Simulation summary

| Compound | Symmetry | Method | Remark | Result |
|---|---|---|---|---|
| EuRh2As2 | I4/mmm | PW91 | other calculations of this phase find no net moment | net moment per formula unit 7.11 μB |
| FeRhPd | P4/nmm | PBEsol | another spin order may be lower | total magnetic moment 3.05 μB per formula unit |
| Cu2RhF6 | R-3 | r²SCAN+D3(BJ) | another spin order may be lower | total spin moment 1.00 μB per formula unit |
| EuIr2Ge2 | I4/mmm | PBEsol+SOC | - | total magnetic moment 6.75 μB per formula unit |
| AgFeCl3 | Cmcm | r²SCAN | - | net magnetic moment per formula unit 0.00 μB |
| KCuVS3 | Cmcm | r²SCAN | - | magnetic moment 1.10 μB per formula unit |
| CsSn2Cl5 | I4/mcm | r²SCAN | - | net magnetic moment 0.00 μB per formula unit |
| BaCuAs | P63/mmc | r²SCAN+rVV10 | - | magnetic moment 0.00 μB/formula unit |
| Cd3Sb2I6 | P-3m1 | r²SCAN+rVV10 | - | magnetic moment 0.00 μB per formula unit |
| Zr3Al4C6 | R-3m | r²SCAN | - | net moment 0.00 μB/formula unit |
| Ru3HgB | Pm-3m | PBE | another spin order may be lower | net magnetic moment 1.68 μB/formula unit |
| NaRuO2 | R-3m | PBE | - | net magnetic moment 1.0 μB/formula unit |
| ScTiCo2 | I4/mmm | vdW-DF-C09 | another spin order may be lower | magnetic moment 0.82 μB/formula unit |
| Co5Pt13Sn2 | P4/mmm | PBE | - | total magnetic moment 5.76 μB per formula unit |
| V24Si24SbAs22Te | Cm | r²SCAN | - | total magnetic moment 0.00 μB/formula unit |
| Fe2CoIr6 | P-31m | optB88-vdW | another spin order may be lower | magnetic moment 6.77 μB per formula unit |
| MnIrP | P-62m | LDA | another spin order may be lower | total spin moment 3.11 μB/formula unit |
| TaSbO3 | C2/m | r²SCAN+D4 | - | net magnetic moment per formula unit 0.00 μB |
| Tl2Ba2AgO6 | I4/mmm | r²SCAN | - | total spin moment per formula unit 0.00 μB |
| PbMn4O8 | C2/m | r²SCAN+U | the magnetic order is undecided | net moment per formula unit 14.00 μB |
| ZrWO5 | P-1 | r²SCAN+rVV10 | - | total magnetic moment 0.00 μB per formula unit |
| Na4CuPdF8 | P-1 | HSE06 | another spin order may be lower | net moment per formula unit 1.00 μB |
| L21 MnRu2Sb | - | r²SCAN | other calculations of this phase find no net moment | magnetic moment per formula unit 4.09 μB |
| Ba2AlV2F11 | P32 | r²SCAN+U | - | net moment per formula unit 0.00 μB |